Computed values

Formula & Space group & Theory & Result \\
\hline
Mo₂Ag₂CuAl₃ & P4mm, No. 99 & EAM (force field) & unit cell volume (8 atoms) 131.9 Å³ \\
Ca₃BeN₂O & P4/mmm, No. 123 & rSCAN & unit cell volume (7 atoms) 99.64 Å³ \\
Sr₃NiPtO₆ & R3̄c, No. 167 & r2SCAN & unit cell volume (hexagonal axes) 890.3 Å³; number of formula units Z 6 \\
Hf₈InGaC₄Te₂ & Imm2, No. 44 & MACE-MPA-0 (machine-learned potential) & unit cell volume 554.5 Å³; number of formula units Z 2; volume per atom 17.33 Å³ \\
Sc₅In₂N₇ & C2/m, No. 12 & PBEsol & unit cell volume 324.7 Å³; number of formula units Z 2; volume per atom 11.60 Å³ \\
Y3ScSi4O14 & P2 & r2SCAN & unit cell volume 277.4 Å³; number of atoms in the cell 22 \\
Bi₂ScAlO₆ & R3, No. 146 & LDA & unit cell volume (hexagonal axes) 356.8 Å³; number of atoms in the cell 30 \\
V3Bi2 & R-3m & PET-MAD-S 1.6 (machine-learned potential) & unit cell volume (hexagonal axes) 581.8 Å³; number of atoms in the cell 30; volume per atom 19.39 Å³ \\
KBa2CuO3 & P4/mmm & PBE & unit cell volume (Z = 1) 145.7 Å³; volume per atom 20.82 Å³ \\
KSc(CO₃)₂ & R3̄, No. 148 & r2SCAN & unit cell volume (hexagonal axes, 30 atoms) 383.7 Å³; volume per atom 12.79 Å³ \\
Ni₁₄RhGe & Amm2, No. 38 & r2SCAN & unit cell volume (32 atoms) 350.7 Å³ \\
MoCo₄Al₃ & P4/mmm, No. 123 & LDA & unit cell volume 92.55 Å³; number of atoms in the cell 8 \\
Pd7CuAu & Cm & r2SCAN+SOC & unit cell volume (18 atoms) 267.0 Å³ \\
Tm₂Fe₁₂P₇ & P6̄, No. 174 & PBE & unit cell volume (21 atoms) 250.1 Å³; volume per atom 11.91 Å³ \\
KCl₂ & C2/m, No. 12 & r2SCAN+rVV10 & unit cell volume (Z = 4) 371.6 Å³; volume per atom 30.97 Å³ \\
HgZnTe₂ & Pmc2₁, No. 26 & LDA & unit cell volume 241.1 Å³; number of atoms in the cell 8 \\